Calculated properties

At the PBEsol level, tetragonal SnCaS2 in P4/mmm, tetragonal shows a lowest zone-center optical phonon frequency (negative if imaginary) of 66.76 cm-1.
According to r2SCAN+rVV10, monoclinic Pm2CeK3Se6 in C2/m, monoclinic has an average volume per atom of 30.4 Å³/atom.
According to HSE06 + spin-orbit coupling, conduction-band electrons in trigonal Sn2Bi2Se5 in P-3m1, trigonal has a S at carrier concentration 1e+18 cm⁻³ and T = 300 K of -148 μV K⁻¹, a S at carrier concentration 1e+19 cm⁻³ and T = 300 K of -132 μV K⁻¹ and a S at carrier concentration 1e+20 cm⁻³ and T = 300 K of -65 μV K⁻¹.
At the r2SCAN level, rhombohedral Sn2AuSeS3 in R-3m, rhombohedral shows an electronic band gap at the r2SCAN level without SOC of 0.11 eV.
At the r2SCAN level, hexagonal Al3Pd2Sm in P6/mmm, hexagonal shows a root mean square atomic displacement (Sm, ∥ c, 298 K) of 0.084 Å, an rms displacement of Sm perpendicular to c at 298 K of 0.073 Å, a root mean square atomic displacement (Pd, ∥ c, 298 K) of 0.071 Å, an rms displacement of Pd perpendicular to c at 298 K of 0.085 Å, a root mean square atomic displacement (Al, ∥ c, 298 K) of 0.078 Å and an rms displacement of Al perpendicular to c at 298 K of 0.087 Å.
According to r2SCAN+rVV10 shifted to the HSE06 gap, monoclinic Y4Te2SeS4 in C2/m, monoclinic has a refractive index n_b at 589 nm of 2.74, a refractive index at 589 nm in a direction 52° from the a axis of 2.80 and a refractive index n for 589 nm light polarised at 37° to the c axis of 3.13.
According to r2SCAN+rVV10 with HSE06 band edges, a rhombohedral bismuth selenide (0001)/hexagonal molybdenum disulfide (0001) heterostructure has a ΔE_v (film relative to the substrate) of -0.15 eV.
At the r2SCAN+U level, monoclinic Co6Ba4F19 in C2, monoclinic shows a highest lattice vibrational frequency of 465 cm-1, a highest zone-center longitudinal optical phonon frequency of 460 cm-1, an average phonon frequency of 228 cm-1, a Debye temperature from the first moment of the phonon density of states of 438 K, a widest gap in the phonon density of states of 0 cm-1 and a vibrational zero-point energy of 42.5 meV per atom.